Computed values

Compound  Symmetry  Theory  Result
tetragonal CdCl2  P42/nmc, tetragonal  PBE+D3(BJ)  volume of the conventional unit cell 150.8 Å³; number of formula units Z 2
monoclinic SiSe2  C2, monoclinic  GGA-PBEsol  cell volume V (Z = 8) 737.0 Å³
B2 IrAl  -  GGA-PBE  unit cell volume 27.42 Å³; number of formula units Z 1
rhombohedral Bi3SbS3Te3  R3m, rhombohedral  SevenNet-0+D3(BJ) (machine-learned potential)  volume of the conventional unit cell (hexagonal axes) 851.9 Å³; number of formula units Z 3
Rh2ZnAl  Fm-3m  LDA  cell volume (Z = 4) 205.5 Å³
monoclinic H4B2O4  P21/c, monoclinic  r²SCAN0  conventional cell volume (40 atoms) 360.8 Å³; volume per atom 9.020 Å³
tetragonal LaAgZnGe2  I-4m2, tetragonal  r²SCAN  volume of the unit cell (10 atoms) 204.1 Å³
Ag  Immm  r²SCAN+rVV10  cell volume V 1629 Å³; number of atoms in the cell 90
rhombohedral Zn2SnGeO6  R3, rhombohedral  GGA-PBEsol  cell volume (hexagonal axes, 30 atoms) 313.3 Å³; volume per atom 10.44 Å³
triclinic Ag8CdIn7Te8S7At  P1, triclinic  HSEsol  volume of the conventional unit cell 924.8 Å³; number of formula units Z 1; volume per atom 28.90 Å³
tetragonal Sr2CaInO  P4/mmm, tetragonal  HSE  cell volume V 133.7 Å³; number of atoms in the cell 5
hexagonal Nb4Au3  P6/mmm, hexagonal  HSE  unit-cell volume 124.1 Å³; number of atoms in the cell 7
monoclinic GaNbWS5  Pm, monoclinic  r²SCAN+rVV10  unit cell volume 954.2 Å³; number of atoms in the cell 48
tetragonal LaSbO4  I41/a, tetragonal  MS-B86bl  volume of the unit cell (Z = 4) 352.4 Å³; volume per atom 14.69 Å³
TiO2  Pnma  SevenNet-l3i5 (machine-learned potential)  unit cell volume (12 atoms) 205.6 Å³; volume per atom 17.14 Å³
Mg2HgZnTeS3  Cm  GGA-PBEsol  volume of the unit cell (16 atoms) 390.9 Å³